Computed values

- Pt6InSn (P4/mmm, no. 123), 119Sn Mössbauer parameters: r2SCAN isomeric shift of Sn referred to CaSnO3 or SnO2 1.45 mm/s, Mössbauer quadrupole splitting of tin 0.02 mm/s, Vzz(Sn) -0.26 ×10²¹ V/m², asymmetry parameter η of the Sn EFG tensor 0.00
- KAlSnS4 (I-4, no. 82), 119Sn Mössbauer parameters: r2SCAN+rVV10 isomeric shift of Sn referred to CaSnO3 or SnO2 1.33 mm/s, Mössbauer quadrupole splitting of tin -0.10 mm/s, Vzz(Sn) 1.25 ×10²¹ V/m², asymmetry parameter η of the Sn EFG tensor 0.00
- LiTl2SnBr6 (P21/c, no. 14), 119Sn Mössbauer parameters: r2SCAN+rVV10 isomeric shift of Sn referred to CaSnO3 or SnO2 2.84 mm/s, Mössbauer quadrupole splitting of tin 0.09 mm/s, Vzz(Sn) -0.95 ×10²¹ V/m², asymmetry parameter η of the Sn EFG tensor 0.75
- MgNi6Sn (P-6m2, no. 187), 119Sn Mössbauer parameters: r2SCAN isomeric shift of Sn referred to CaSnO3 or SnO2 1.27 mm/s, Mössbauer quadrupole splitting of tin -0.11 mm/s, Vzz(Sn) 1.17 ×10²¹ V/m², asymmetry parameter η of the Sn EFG tensor 0.74
- Hf6CuSn2 (P-62m), 119Sn Mössbauer spectrum: r2SCAN isomeric shift of Sn referred to CaSnO3 or SnO2 1.63 mm/s, Mössbauer quadrupole splitting of tin -0.73 mm/s, Vzz(Sn) 8.83 ×10²¹ V/m², asymmetry parameter η of the Sn EFG tensor 0.00
- Au2SnTe3 (P-3m1, no. 164), 119Sn Mössbauer parameters: r2SCAN+rVV10 isomeric shift of Sn referred to CaSnO3 or SnO2 2.78 mm/s, Mössbauer quadrupole splitting of tin 0.15 mm/s, Vzz(Sn) -1.86 ×10²¹ V/m², asymmetry parameter η of the Sn EFG tensor 0.00
- SrSnN2 (I-42d, no. 122), 119Sn Mössbauer parameters: r2SCAN isomeric shift of Sn referred to CaSnO3 or SnO2 0.94 mm/s, Mössbauer quadrupole splitting of tin -0.70 mm/s, Vzz(Sn) 8.43 ×10²¹ V/m², asymmetry parameter η of the Sn EFG tensor 0.00
- CoSn2 (Fm-3m), 119Sn Mössbauer spectrum: r2SCAN isomeric shift of Sn referred to CaSnO3 or SnO2 1.74 mm/s, Mössbauer quadrupole splitting of tin 0.00 mm/s
- NaSnVCl6 (P-31c, no. 163), 119Sn Mössbauer parameters: r2SCAN+rVV10 isomeric shift of Sn referred to CaSnO3 or SnO2 4.34 mm/s, Mössbauer quadrupole splitting of tin -0.01 mm/s, Vzz(Sn) 0.069 ×10²¹ V/m², asymmetry parameter η of the Sn EFG tensor 0.00
- Au6AlSn (C2/m, no. 12), 119Sn Mössbauer parameters: r2SCAN isomeric shift of Sn referred to CaSnO3 or SnO2 2.57 mm/s, Mössbauer quadrupole splitting of tin 0.61 mm/s, Vzz(Sn) -7.40 ×10²¹ V/m², asymmetry parameter η of the Sn EFG tensor 0.11
- BaCaSn (Pnma, no. 62), 119Sn Mössbauer parameters: r2SCAN isomeric shift of Sn referred to CaSnO3 or SnO2 1.80 mm/s, Mössbauer quadrupole splitting of tin -0.24 mm/s, Vzz(Sn) 2.80 ×10²¹ V/m², asymmetry parameter η of the Sn EFG tensor 0.33
- LaSn (Cmmm, no. 65), 119Sn Mössbauer parameters: r2SCAN isomeric shift of Sn referred to CaSnO3 or SnO2 2.05 mm/s, Mössbauer quadrupole splitting of tin 1.72 mm/s, Vzz(Sn) -20.5 ×10²¹ V/m², asymmetry parameter η of the Sn EFG tensor 0.28
- InGa2Sn3 (Pn-3m), 119Sn Mössbauer spectrum: r2SCAN isomeric shift of Sn referred to CaSnO3 or SnO2 2.82 mm/s, Mössbauer quadrupole splitting of tin 0.06 mm/s
- PbMn2SnO8 (Cmmm, no. 65), 119Sn Mössbauer parameters: r2SCAN isomeric shift of Sn referred to CaSnO3 or SnO2 0.10 mm/s, Mössbauer quadrupole splitting of tin -0.57 mm/s, Vzz(Sn) 6.86 ×10²¹ V/m², asymmetry parameter η of the Sn EFG tensor 0.13
- Cs2SrSnBr6 (P4/mmm), 119Sn Mössbauer spectrum: r2SCAN+rVV10 isomeric shift of Sn referred to CaSnO3 or SnO2 4.11 mm/s, Mössbauer quadrupole splitting of tin -0.14 mm/s, Vzz(Sn) 1.68 ×10²¹ V/m², asymmetry parameter η of the Sn EFG tensor 0.00
- Mg6Ga5Sn (Cmmm), 119Sn Mössbauer spectrum: r2SCAN isomeric shift of Sn referred to CaSnO3 or SnO2 2.24 mm/s, Mössbauer quadrupole splitting of tin 0.68 mm/s, Vzz(Sn) -8.12 ×10²¹ V/m², asymmetry parameter η of the Sn EFG tensor 0.28